Calculated properties

| crystal | symmetry | case | functional | remark | result |
|---|---|---|---|---|---|
| ZnWO3F2 | Cmcm | F vacancy | DD-RSH-CAM | further charges may be stable | transition level above valence band (+1/0) 5.80 eV; transition level below conduction band (+1/0) 1.00 eV; transition level above valence band (0/-1) 6.53 eV; transition level below conduction band (0/-1) 0.27 eV |
| Y2Au3Zn6 | P-62m | - | DFT (r2SCAN) | - | volume 18.7 Å³/atom |